Calculated properties

We ran r2SCAN+U+rVV10 on V6O5F19 (P1) and found that its electron mass within layers is 17 m_e, its electron density of states mass is 19 m_e, its effective density of conduction states at 300 K is 2e+21 per cm³, its distance to the next conduction band of its spin is 0.00 eV, its hole mass is 47 m_e and its hole mass within layers is 31 m_e. We ran r2SCAN+rVV10 on Mg3MnTe4 (Pmn2_1) and found that its spontaneous polarisation is 44.4 μC/cm², its switching barrier upper bound is 86.0 meV/atom, its polar well depth upper bound is 86.0 meV/atom, its ideal switching field upper bound is 26.6 MV/cm and its non-polar reference's energy above the crystal is 86.0 meV/atom. We ran r2SCAN on HoB2 (P6/mmm) and found that its permittivity at 633 nm (ε1) is 3.6 and its permittivity at 633 nm (ε2) is 8.1. When the (101) BaMn2As2 surface (I4/mmm) (outermost layer As, subsurface Mn) is calculated with r2SCAN, the surface energy is 0.88 J/m2.